[PET-MAD-S 1.6 (machine-learned potential)] LaYAl2O6 (space group I-42m): volume of the unit cell = 209.8 Å³, number of atoms in the cell = 20
[r²SCAN] Pt3Ge (space group I4/mcm): volume of the unit cell = 244.3 Å³, number of atoms in the cell = 16
[GGA-PBEsol] rock-salt sodium iodide: volume of the unit cell (Z = 4) = 263.2 Å³, volume per atom = 32.90 Å³
[optB88-vdW] PbAu2SiSe4 (space group I222, orthorhombic) (remark: doubtful: it relaxed to a cell whose proportions differ from the given one's by over 8%): volume of the unit cell (16 atoms) = 441.4 Å³
[r2SCAN+SOC] AuIn2Sn2Sb (space group R-3m, rhombohedral): volume of the unit cell (hexagonal axes, Z = 3) = 462.1 Å³
[GGA-PBEsol] L12 MnPt3 (space group Pm-3m): volume of the unit cell (4 atoms) = 58.03 Å³
[r²SCAN] FePd2ZnAs (space group P4/nmm): volume of the unit cell (Z = 2) = 152.5 Å³
[BEEF-vdW] WTaSi2 (space group P-6m2, hexagonal): volume of the unit cell = 62.23 Å³, number of atoms in the cell = 4, volume per atom = 15.56 Å³
[EAM (force field)] CuCo3 (space group P4/mmm, tetragonal): volume of the unit cell = 45.26 Å³, number of formula units Z = 1
[r2SCAN+rVV10] BiS2 (space group C2/m): volume of the unit cell = 576.7 Å³, number of atoms in the cell = 24, volume per atom = 24.03 Å³
[GGA-PBEsol] Na2IF (space group P4/mmm, tetragonal): volume of the unit cell = 101.2 Å³, number of atoms in the cell = 4, volume per atom = 25.29 Å³
[MS-PBEl] AuBPAs (space group Pmm2): volume of the unit cell (Z = 1) = 65.11 Å³, volume per atom = 16.28 Å³